1. Ba2O6TiV (P4/mmm): PBE+U (remark: other calculations of this phase find no net moment) magnetic moment per formula unit 1.0 μB
2. monoclinic AsFeO4: HSE06 total magnetization per formula unit 0.00 Bohr magnetons
3. Ge3Mg3O12V2 (C2/m): r2SCAN+U magnetic moment 0.00 μB/formula unit
4. Ta4Mo2Re2O23 (R32): r2SCAN+rVV10 total magnetic moment per formula unit 0.00 μB
5. Cr2Cu3F12Li (Cmmm): r²SCAN (remark: another spin order may be lower) magnetic moment 4.00 μB per formula unit
6. CoNi4Pt3 (P4/mmm): WC magnetic moment 5.50 μB/formula unit
7. Ge2N4Zr (Pnma): r²SCAN magnetic moment 0.00 μB/formula unit
8. Rb2Mn3S4 (Ibam): r2SCAN+rVV10 total spin moment 0.00 μB/formula unit
9. CaCuGa (Pnma): r²SCAN total spin moment 0.00 μB per formula unit
10. TiV3S5Te3 (P3m1): LDA (remark: another spin order may be lower) total magnetic moment per formula unit 2.06 μB
11. AgCaF6V (P-31c): r²SCAN (remark: another spin order may be lower) total spin moment 2.00 μB per formula unit
12. AsCdInTe (Pmc21): r2SCAN+rVV10 total magnetization per formula unit 0.00 Bohr magnetons
13. orthorhombic O5V2 (Pmmn): r2SCAN+U+rVV10 total magnetic moment 0.00 μB/formula unit
14. B2Nb2Ru5Si (P4/mbm): r²SCAN total spin moment 0.00 μB per formula unit
15. La4Bi2O (I4/mmm): r2SCAN+rVV10 total magnetic moment 0.00 μB/formula unit
16. AgCuO4V (Pnma): r²SCAN total magnetization per formula unit 0.00 Bohr magnetons
17. CoFe3 (P4/mmm): PW91 net moment per formula unit 8.94 μB
18. (SF6)(F2) (C2/m): r2SCAN+rVV10 net magnetic moment 0.00 μB per formula unit
19. BeLi4O3 (Cccm): r²SCAN magnetic moment 0.00 μB per formula unit
20. AlMnRu2 (R-3m): PBEsol magnetic moment 0.00 μB per formula unit
21. I2Zn (I41/acd): r2SCAN+rVV10 total magnetic moment per formula unit 0.00 μB
22. Ag9Li7Pt2Sn6 (Pmm2): r²SCAN net moment per formula unit 0.00 μB
23. La4Pt3Si2Te2 (Imm2): PBE total spin moment 0.00 μB per formula unit
24. Ga3Al10O17 (Cmcm): r²SCAN magnetic moment 0.00 μB per formula unit